Simulation summary

MnGe3O8 (Immm)
functional: DFT-r2SCAN
unit-cell volume (24 atoms): 223.0 Å³
volume per atom: 9.290 Å³

orthorhombic AsGa4NP2 (Pmm2)
functional: r2SCAN0
unit-cell volume (8 atoms): 144.0 Å³

cubic HgPbZn2 (F-43m)
functional: DFT-PBE
unit-cell volume (16 atoms): 370.5 Å³

Sc5InN6 (P4/mmm)
functional: DFT-r2SCAN
unit-cell volume (Z = 1): 140.2 Å³
volume per atom: 11.69 Å³

CsCl-type MnHg (Pm-3m)
functional: DFT-PBE
remark: not the ground state
unit-cell volume: 36.91 Å³
number of formula units Z: 1

tetragonal LaO2 (I41/amd)
functional: WC
unit-cell volume: 247.3 Å³
number of atoms in the cell: 12
volume per atom: 20.61 Å³

orthorhombic LuO3Y (Pnma)
functional: DFT-PBEsol
unit-cell volume (Z = 4): 265.5 Å³

trigonal Ba3O9PbTa2 (P-3m1)
functional: MACE-MPA-0 (machine-learned potential)
unit-cell volume (Z = 1): 247.1 Å³

Mn5Fe4Rh (P4/mmm)
functional: optPBE-vdW
unit-cell volume (10 atoms): 117.3 Å³

Ru6Al5Si (Cmmm)
functional: DFT-r2SCAN
unit-cell volume (24 atoms): 313.4 Å³

rhombohedral NSnZr2 (R-3m)
functional: DFT-HSE06
unit-cell volume (hexagonal axes): 207.2 Å³
number of formula units Z: 3
volume per atom: 17.27 Å³

SrMgTl2Cl6 (R-3)
functional: MACE-MPA-0 (machine-learned potential)
unit-cell volume (hexagonal axes): 902.0 Å³
number of atoms in the cell: 30

monoclinic Rb2Se4SrU (P2/m)
functional: r2SCAN+rVV10
unit-cell volume: 261.1 Å³
number of atoms in the cell: 8

trigonal B2C2Mg (P-3m1)
functional: r2SCANh
unit-cell volume: 36.60 Å³
number of formula units Z: 1

Sr3MgO4 (Pm-3m)
functional: SevenNet-l3i5+D3(BJ) (machine-learned potential)
unit-cell volume (8 atoms): 124.9 Å³

ZrPdGa (P63/mmc)
functional: HISS+SOC
unit-cell volume (6 atoms): 102.0 Å³

BaAlSn (P63/mmc)
functional: DFT-r2SCAN
unit-cell volume: 391.2 Å³
number of formula units Z: 4
volume per atom: 32.60 Å³

tetragonal Ba4Ga4Se12Sn (P-421c)
functional: vdW-DF-cx
unit-cell volume: 1195 Å³
number of atoms in the cell: 42

orthorhombic Ag3Al (Pmmn)
functional: DFT-r2SCAN
unit-cell volume (Z = 2): 133.0 Å³
volume per atom: 16.63 Å³

orthorhombic Mo2NbW4 (Fmm2)
functional: DFT-PBEsol
unit-cell volume (Z = 4): 442.7 Å³

tetragonal C2SiTi (P-4m2)
functional: vdW-DF2
unit-cell volume (Z = 1): 49.47 Å³

tetragonal GeSb5Y8 (I-4)
functional: r2SCAN+rVV10
unit-cell volume (Z = 2): 761.3 Å³

tetragonal C3Ge5 (I-42m)
functional: BEEF-vdW
unit-cell volume (Z = 2): 237.0 Å³
volume per atom: 14.81 Å³

trigonal AgAl6CuNi2 (P3m1)
functional: DFT-r2SCAN
unit-cell volume: 147.3 Å³
number of formula units Z: 1

orthorhombic Hg3S2Se (Imm2)
functional: r2SCAN+rVV10
unit-cell volume: 320.3 Å³
number of atoms in the cell: 12

orthorhombic As4Cd5P2Rb2Zn3 (Fmm2)
functional: DFT-HSE06
unit-cell volume: 1610 Å³
number of formula units Z: 4

B11 AgZr (P4/nmm)
functional: DFT-r2SCAN
unit-cell volume: 80.00 Å³
number of formula units Z: 2

hexagonal ClI3Zr (P63mc)
functional: rev-vdW-DF2
remark: doubtful: two programs disagree under rev-vdW-DF2
unit-cell volume (Z = 2): 444.8 Å³

C9Si (R3m)
functional: DFT-HSE06
unit-cell volume (hexagonal axes, Z = 3): 194.2 Å³

cubic AcHO (F-43m)
functional: DFT-r2SCAN
unit-cell volume (12 atoms): 205.4 Å³
volume per atom: 17.12 Å³

monoclinic AlGa2In3S4Te4 (Pm)
functional: PET-OMat-S (machine-learned potential)
unit-cell volume: 389.3 Å³
number of formula units Z: 1

CuIr (P-6m2)
functional: DFT-PBEsol
unit-cell volume: 26.10 Å³
number of atoms in the cell: 2
volume per atom: 13.05 Å³